Simulation summary

| compound | method | m*_DOS,h (HSE06) [m_e] | electron density-of-states effective mass (HSE06) [m_e] |
|---|---|---|---|
| chalcopyrite GaAgTe₂ | HSE06 with spin-orbit coupling where it matters, at 300 K | 0.34 | 0.10 |